First-principles data

At the GGA-PBEsol level, MgCd2Te3 in P3m1, #156 shows a unit cell volume (12 atoms) of 406.7 Å³.